{"compound": "HfVO4", "space_group": "Pmc2_1", "method": "GGA-PBEsol", "remark": "another spin order may be lower", "total magnetic moment per formula unit [μB]": 1.00}
{"compound": "Ce4Sn3", "space_group": "I-43d", "method": "r2SCAN+rVV10", "remark": "the magnetic order is undecided", "total magnetic moment [μB per formula unit]": 0.00}
{"compound": "Cs2TiW3O12", "space_group": "R-3m", "method": "HSE", "magnetic moment [μB/formula unit]": 0.00}
{"compound": "CoPt2Ni9", "space_group": "P4/mmm", "method": "r²SCAN", "net magnetic moment [μB per formula unit]": 9.34}
{"compound": "MnFeB2", "space_group": "Amm2", "method": "AM05", "net moment [μB/formula unit]": 2.99}
{"compound": "Eu2RhHg2Ge5", "space_group": "Ibam", "method": "PBE+U", "remark": "another spin order may be lower", "magnetic moment per formula unit [μB]": 14.19}
{"compound": "CaCrF4", "space_group": "P-1", "method": "r2SCAN+U", "net magnetic moment [μB per formula unit]": 0.00}
{"compound": "berndtite (stannic sulfide)", "space_group": "P-3m1", "method": "HSE06+D3", "total magnetic moment [μB/formula unit]": 0.00}
{"compound": "Hf2O", "space_group": "P-3m1", "method": "r²SCAN", "net magnetic moment [μB per formula unit]": 0.00}
{"compound": "Pb2OF2", "space_group": "P4_2/nmc", "method": "r2SCAN+rVV10", "magnetic moment [μB/formula unit]": 0.00}
{"compound": "InSnSe", "space_group": "R-3m", "method": "r2SCAN+rVV10", "net magnetic moment [μB per formula unit]": 0.00}
{"compound": "Ba3Ti3O8", "space_group": "C2/m", "method": "r2SCAN+rVV10", "remark": "the magnetic order is undecided", "net moment [μB/formula unit]": 2.00}